First-principles data

crystal & space group & functional & remark & total spin moment [μB/formula unit] \\
\hline
Cs$_2$Li$_2$CrO$_4$ & #2 & r2SCAN meta-GGA & another spin order may be lower & 2.00 \\
pyrite-type NiS$_2$ & #205 & r2SCAN meta-GGA & - & 0.00 \\
Al$_7$IrW$_{12}$O$_{48}$ & #1 & r2SCAN meta-GGA & - & 0.00 \\
GdPd$_3$ & #221 & r2SCAN meta-GGA & the magnetic order is undecided & 7.14 \\
ScNi$_3$H & #221 & DFT (PBEsol) & - & 0.00 \\
ZrNb$_2$CrC$_4$ & #160 & HSE06 hybrid DFT & another spin order may be lower & 2.33 \\
tavorite-type LiTiO(PO$_4$) & - & r2SCAN meta-GGA & - & 0.00 \\
SrCoCl$_4$ & #88 & r2SCAN+U+rVV10 & - & 0.00 \\
YMnInSe$_3$ & #63 & r2SCAN+rVV10 & - & 0.00 \\
CaAgP & #189 & DFT (PBE) & - & 0.00 \\
HfWTi$_2$O$_8$ & #47 & DFT (PBEsol) & another spin order may be lower & 0.94 \\
NaIrO$_2$ & #166 & r2SCAN meta-GGA & - & 0.00 \\